| Crystal | Space group | Theory | Result |
|---|---|---|---|
| SrPdZnGe2 | I-4m2 | DFT (r2SCAN) | C11 138 GPa; C12 33.6 GPa; C13 57.9 GPa; C33 134 GPa; C44 39.6 GPa; C66 28.0 GPa |
| Y2Al3Sn4 | Cmce | DFT (r2SCAN) | C11 99.0 GPa; C12 33.0 GPa; C13 54.1 GPa; C22 129 GPa; C23 51.9 GPa; C33 92.8 GPa |
| monoclinic LaNa3Se6Y2 | C2/m, no. 12 | r2SCAN+rVV10 | C44 24.5 GPa; C55 24.6 GPa; C66 33.6 GPa; C15 -5.5 GPa; C25 5.3 GPa; C35 -0.1 GPa |
| tetragonal Ca2GaP3Pd7 | I-4m2, no. 119 | DFT (r2SCAN) | C11 182 GPa; C12 77.9 GPa; C13 118 GPa; C33 179 GPa; C44 43.0 GPa; C66 23.4 GPa |
| tetragonal MnRh2V | P4/mmm, no. 123 | DFT (r2SCAN) | C11 223 GPa; C12 123 GPa; C13 165 GPa; C33 282 GPa; C44 104 GPa; C66 110 GPa |
| tetragonal AgCu2Sc3 | P4/mmm, no. 123 | DFT (r2SCAN) | C11 136 GPa; C12 69.6 GPa; C13 74.2 GPa; C33 132 GPa; C44 51.4 GPa; C66 45.1 GPa |
| monoclinic BiGeSc4Se2 | P2/m, no. 10 | DFT (r2SCAN) | C44 55.8 GPa; C55 55.4 GPa; C66 50.5 GPa; C15 -12.9 GPa; C25 11.8 GPa; C35 3.4 GPa |
| Ti3GaAl2 | Cmmm | DFT (r2SCAN) | C44 122 GPa; C55 122 GPa; C66 75.4 GPa |
| tetragonal NiPd4V5 | P4/mmm, no. 123 | DFT (r2SCAN) | C11 310 GPa; C12 40.0 GPa; C13 129 GPa; C33 305 GPa; C44 115 GPa; C66 24.8 GPa |
| tetragonal Ge6La2Mn6Sr | I4/mmm, no. 139 | DFT (r2SCAN) | C11 152 GPa; C12 26.6 GPa; C13 43.5 GPa; C33 117 GPa; C44 58.6 GPa; C66 48.6 GPa |
| monoclinic AuInPd4 | C2/m, no. 12 | DFT (r2SCAN) | C46 -5.1 GPa |
| tetragonal As5Cu4Sc2 | I4/mmm, no. 139 | DFT (r2SCAN) | C11 159 GPa; C12 74.2 GPa; C13 83.0 GPa; C33 134 GPa; C44 51.6 GPa; C66 57.1 GPa |
| tetragonal Ag3Ga4Sr2Zn | P-4m2, no. 115 | DFT (r2SCAN) | C11 101 GPa; C12 26.7 GPa; C13 52.3 GPa; C33 92.7 GPa; C44 26.8 GPa; C66 18.6 GPa |
| stannite Cu2MnSnS4 | I-42m | DFT (r2SCAN) | C11 92.4 GPa; C12 64.9 GPa; C13 60.8 GPa; C33 94.1 GPa; C44 34.5 GPa; C66 39.7 GPa |
| monoclinic hafnium(IV) fluoride | P21/c, no. 14 | DFT (r2SCAN) | C46 7.6 GPa |
| monoclinic Mn2O14RaSi4Sr2 | C2, no. 5 | r2SCAN+U | C44 57.4 GPa; C55 57.5 GPa; C66 15.0 GPa; C15 -3.2 GPa; C25 -5.6 GPa; C35 -3.4 GPa |
| BaSrAu2P2 | P-3m1 | DFT (r2SCAN) | C11 143 GPa; C12 46.0 GPa; C13 37.0 GPa; C33 93.4 GPa; C44 34.3 GPa; C14 4.0 GPa |
| HgCdTe2 | Cm | r2SCAN+rVV10 and r2SCAN | C46 -0.4 GPa |
| orthorhombic RhTi3 | Immm, no. 71 | DFT (r2SCAN) | C44 80.2 GPa; C55 74.2 GPa; C66 65.0 GPa |
| orthorhombic CuMn2Rh | Pmm2, no. 25 | DFT (r2SCAN) | C44 99.3 GPa; C55 60.9 GPa; C66 118 GPa |
| zeta-MnZn13 | - | DFT (r2SCAN) | C44 36.7 GPa; C55 40.6 GPa; C66 50.6 GPa; C15 -9.5 GPa |
| trigonal CrO6TbTe | P-31c, no. 163 | r2SCAN+U | C11 304 GPa; C12 134 GPa; C13 110 GPa; C33 202 GPa; C44 90.4 GPa; C15 24.9 GPa |
| orthorhombic Au2Mg6Pt | Immm, no. 71 | DFT (r2SCAN) | C11 85.1 GPa; C12 50.2 GPa; C13 57.6 GPa; C22 89.4 GPa; C23 51.0 GPa; C33 82.7 GPa |
| Ca3RuO6 | P21/c | DFT (r2SCAN) | C46 8.2 GPa |